[DFT (r2SCAN)] Ca5InAl5 (P-6m2): Ca 3d partial density of states at the Fermi level per eV per Ca atom = 0.36, In 5s partial density of states at the Fermi level per eV per In atom = 0.014, In 5p partial density of states at the Fermi level per eV per In atom = 0.94, Al 3p partial density of states at the Fermi level per eV per Al atom = 0.30
[r²SCAN+rVV10] P63/mmc C(0001) on C2/c SrGa4O7(110): minimum interfacial distance = 2.85 Å, interface dipole = -0.30 eV
[DFT (r2SCAN)] AgGaO4Si (I-4): computed min. direct gap = 2.69 eV
[MS-PBEl] zirconium trisulphide (P21/m), iodine substituting for sulfur (I(S)) (site 2 of 3), 1-in-24 replacement (remark: doubtful): net magnetic moment of the simulation cell (spin only) = 0.331 μ_B, largest atomic spin magnetic moment = 0.093 μ_B
[DFT (r2SCAN)] BeC2Th2 (I4/mmm): Th 6d partial density of states at the Fermi level per eV per Th atom = 0.53, Th 5f partial density of states at the Fermi level per eV per Th atom = 0.31, C 2p partial density of states at the Fermi level per eV per C atom = 0.17
[hybrid DFT (HSE06)] NaTlCeF6 (P-31c): computed E_g = 3.41 eV
[DFT (r2SCAN)] Li2O6PV (Pna21): energy offset between the first and second valence bands = 0.00 eV
[DFT (r2SCAN)] Li2RaSiSe4 (I-42m): E_f = -1.40 eV atom⁻¹